Calculated properties

Calculations on thorium dicarbide (ThC2) [I4/mmm, tetragonal] with DFT (r2SCAN) yield a unit-cell volume (6 atoms) of 92.52 Å³.
With MACE-MPA-0 (machine-learned potential), we obtain for Sc2InN3 [Immm, orthorhombic] a unit-cell volume of 142.7 Å³ and a number of formula units Z of 2.